{"compound": "magnesium hafnium tin oxide (Mg2HfSnO6)", "space_group": "R3, rhombohedral", "method": "r²SCAN", "calculated nonpolar reference bandgap [eV]": 4.70}